Within DFT-LDA, zinc-blende InSb is found to have a cell volume (8 atoms) of 269.7 Å³.
tetragonal MgScSe2I (I-4m2, tetragonal) was studied in r²SCAN, where its cell volume equals 296.6 Å³, its number of atoms in the cell equals 10 and its volume per atom equals 29.66 Å³.
Ta3NbAs4O4 (P1) was studied in r²SCAN, where its cell volume equals 187.4 Å³ and its number of formula units Z equals 1.
Within GGA-PBEsol, tetragonal AgPtCu10 (I4/mmm, tetragonal) is found to have a cell volume (24 atoms) of 291.0 Å³.
monoclinic RbNa2Sc3Te6 (Cm, monoclinic) was studied in r²SCAN, where its cell volume (Z = 2) equals 754.6 Å³.
Ca3WInAs5 (P1) was studied in r²SCAN, where its cell volume (20 atoms) equals 540.4 Å³.
Within PBEsol+U, cubic CmO2 (Fm-3m, cubic) is found to have a cell volume (12 atoms) of 160.3 Å³.
tetragonal Ca2ScSbO6 (P4/mmm, tetragonal) was studied in PET-OMat-S (machine-learned potential), where its cell volume (Z = 1) equals 131.4 Å³.
Rb2PdH3Br3 (P31m) was studied in r²SCAN, where its cell volume (Z = 1) equals 227.2 Å³.
hexagonal ScPt5 (P6/mmm, hexagonal) was studied in vdW-DF-cx, where its cell volume equals 104.8 Å³, its number of formula units Z equals 1 and its volume per atom equals 17.46 Å³.
Within GGA-PBEsol, cubic CaLa2O4 (Fd-3m, cubic) is found to have a cell volume (56 atoms) of 1020 Å³.
Within GGA-PBE, ScIn2AlGa2N6 (Cm) is found to have a cell volume of 321.2 Å³, a number of atoms in the cell of 24 and a volume per atom of 13.38 Å³.
rhombohedral AlOF (R3m, rhombohedral) was studied in r²SCAN, where its cell volume (hexagonal axes) equals 367.2 Å³ and its number of atoms in the cell equals 36.
Within rVV10, monoclinic Pt3TeSSe4 (Cm, monoclinic) is found to have a cell volume of 400.9 Å³, a number of atoms in the cell of 18 and a volume per atom of 22.27 Å³.
Within DFT-LDA, monoclinic Cu2In2SO3 (Cm, monoclinic) is found to have a cell volume (16 atoms) of 226.4 Å³.
Within GGA-PBE, tetragonal InAlP2 (P-4m2, tetragonal) is found to have a cell volume of 93.69 Å³ and a number of formula units Z of 1.